## YScO3 (space group P63cm)
r²SCAN results
computed Eg of the non-polar reference phase: 3.61 eV

## Pd6S (space group P-31c)
r²SCAN results
average Bader volume of Pd: 15.9 Å3
average Bader volume of S: 11.9 Å3

## SrCa2Sn4 (space group C2/c)
r²SCAN results
heat of formation: -0.61 eV per atom

## Sc2Pd9Te (space group P4/mmm)
r²SCAN results
real part of the dielectric function at 633 nm: 10
imaginary part of the dielectric function at 633 nm: 27

## rutile SnO2 (space group P42/mnm), Li on Sn's site
DD-RSH-CAM results
remark: further charges may be stable
zero-phonon line for hole capture in charge state -2: 2.93 eV
E_rel (h⁺ capture at q = -2): 1.33 eV
mean phonon energy Eph for capture of a hole by the -2 charge state: 54 meV
lower bound on the electron–phonon coupling strength (Huang–Rhys S) for hole capture at defect charge -2: 24.4
classical barrier for nonradiative hole capture in charge state -2: 0.49 eV
free-to-bound emission peak (radiative hole capture, initial q = -2): 1.61 eV

## ZnPdTeO6 (space group P-31c)
r2SCAN+rVV10 results
heat of formation: -1.06 eV per atom

## Ag2Zn2Ga (space group P4/mbm)
r²SCAN results
electronic density of states at the Fermi level N(EF): 0.25 per eV per atom

## SbTeCl (space group P3m1), two-dimensional (2D) nanosheet, layer count 2
PET-OMAD-S+D3(BJ) (machine-learned potential) results
energy of cleavage: 0.53 J/m2